When RuIr3 (space group Pm-3m) is calculated with DFT-LDA (remark: doubtful: it includes the strain energy of another functional's geometry), the structural energy difference relative to the I4/mmm form is 0.24 meV per atom.